Computed values

* rhombohedral K4MnNi3F12 [R-3m, No. 166]: PBE+U cell volume V (hexagonal axes, Z = 3) 891.0 Å³
* monoclinic Ti7F27 [C2, No. 5]: r²SCANh unit cell volume 1352 Å³, number of atoms in the cell 68
* LaAuGa2Al4 [P4/mmm]: vdW-DF-C09 unit cell volume 155.9 Å³, number of atoms in the cell 8
* monoclinic Y4CuIn [P2_1/m, No. 11]: r²SCAN unit-cell volume (Z = 2) 324.2 Å³, volume per atom 27.02 Å³
* trigonal TaMoCAs [P3m1, No. 156]: r²SCAN unit cell volume 54.38 Å³, number of atoms in the cell 4
* triclinic CdPb3Ga4O10 [P1, No. 1]: r²SCAN conventional cell volume (18 atoms) 271.8 Å³
* orthorhombic Ta6Mo5Co [Immm, No. 71]: HSE06 conventional cell volume (Z = 2) 387.2 Å³, volume per atom 16.13 Å³
* orthorhombic SrMgH4 [Cmc2_1, No. 36]: r²SCAN unit cell volume (Z = 4) 297.4 Å³, volume per atom 12.39 Å³
* Fe2P-type Pt2Ge: r²SCAN volume of the conventional unit cell 139.3 Å³, number of atoms in the cell 9
* Ge4SPoTe2 [Fmm2]: r²SCAN unit-cell volume (Z = 4) 871.2 Å³
* Hf3TiO8 [C2/m]: r²SCAN unit cell volume 288.1 Å³, number of atoms in the cell 24, volume per atom 12.01 Å³
* Au2P [Fd-3m]: PBEsol conventional cell volume (Z = 8) 439.2 Å³, volume per atom 18.30 Å³
* CsNbI4Cl2 [I-4m2]: HSEsol volume of the unit cell (16 atoms) 689.9 Å³
* tetragonal SrAlLaIn [P4mm, No. 99]: PET-MAD-S 1.6 (machine-learned potential) unit cell volume (4 atoms) 122.6 Å³, volume per atom 30.65 Å³
* tetragonal Ag2GaBS4 [I-4, No. 82]: PBE unit cell volume (16 atoms) 307.0 Å³
* tetragonal Th2TiC2Se2 [I4/mmm, No. 139]: r²SCAN cell volume V (14 atoms) 265.7 Å³, volume per atom 18.98 Å³